HfTi7Si8 [Fmmm]
functional: r2SCAN
cell volume (64 atoms): 950.3 Å³

InBiV2O8 [I-4]
functional: GAM
cell volume: 300.7 Å³
number of atoms in the cell: 24

PdGa [Pm-3m]
functional: PBEsol
cell volume (2 atoms): 28.75 Å³

InSbS3 [Cmc2_1]
functional: LDA
cell volume (20 atoms): 450.6 Å³

SnSi3O8 [P-4m2]
functional: HSE06
cell volume: 231.2 Å³
number of formula units Z: 1

Y4Rh3 [R-3m]
functional: r2SCAN
cell volume (hexagonal axes): 472.5 Å³
number of formula units Z: 3
volume per atom: 22.50 Å³

6R-TaSe2 [R3m]
functional: LDA
cell volume (hexagonal axes, 18 atoms): 366.2 Å³
volume per atom: 20.35 Å³

TlPbI3 [Pm-3m]
functional: PBE
cell volume (5 atoms): 254.9 Å³